Calculated properties

With vdW-DF-cx, we obtain for Ba3CaPd2O6 (C2) a cell volume of 391.9 Å³ and a number of formula units Z of 2.

With PET-OMat-S (machine-learned potential), we obtain for HfTiGe2Si2 (F222) a cell volume of 388.3 Å³ and a number of formula units Z of 4.